DFT (r2SCAN) run on MnPtAs (space group Pmmn) finished: density = 10.76 g/cm³, energy above competing phases = 279 meV/atom, cohesive energy = 4.28 eV/atom, states at Fermi level = 0.38 per eV per atom
r2SCAN+U run on O13Pb3Tc2W2 (space group P1) finished: density = 8.10 g/cm³, energy above competing phases = 14 meV/atom
DFT (PBE) run on BaFe2O4·H2O (space group P1) finished: density = 4.39 g/cm³, energy above competing phases = 29 meV/atom, cohesive energy = 4.76 eV/atom
r2SCAN+rVV10 run on Cl2La2Sn (space group P-3m1) finished: density = 5.09 g/cm³, energy above competing phases = 24 meV/atom, cohesive energy = 4.87 eV/atom
r2SCAN+rVV10 run on HfSeSi (space group P4/nmm) finished: density = 8.74 g/cm³, energy above competing phases = -62 meV/atom, cohesive energy = 5.86 eV/atom, states at Fermi level = 0.08 per eV per atom [measured: density 8.65 g/cm³ (tetragonal, X-ray density)]
r2SCAN+rVV10 run on TlS (space group Cmce) finished: density = 7.54 g/cm³, energy above competing phases = 6 meV/atom, cohesive energy = 3.04 eV/atom [measured: TlS (tetragonal, I4/mcm): density 7.61 g/cm³]
DFT (r2SCAN) run on Co3Gd2P4 (space group P-4m2) finished: density = 7.51 g/cm³, energy above competing phases = 52 meV/atom, cohesive energy = 4.99 eV/atom, states at Fermi level = 0.36 per eV per atom
DFT (r2SCAN) run on BiIn2O6Rb (space group R-3) finished: density = 5.45 g/cm³, energy above competing phases = 37 meV/atom, cohesive energy = 4.01 eV/atom
DFT (r2SCAN) run on BeB2C2 (space group Pmc21) finished: density = 2.29 g/cm³, cohesive energy = 6.42 eV/atom
r2SCAN+D4 run on AuF8Sb (space group P-1) finished: density = 5.22 g/cm³
r2SCAN+U run on Ba3Ni2O12Tc2 (space group R3m) finished: density = 6.07 g/cm³
DFT (r2SCAN) run on H3Ru (space group Pm-3m) finished: density = 7.85 g/cm³, energy above competing phases = 305 meV/atom, cohesive energy = 3.02 eV/atom, states at Fermi level = 0.34 per eV per atom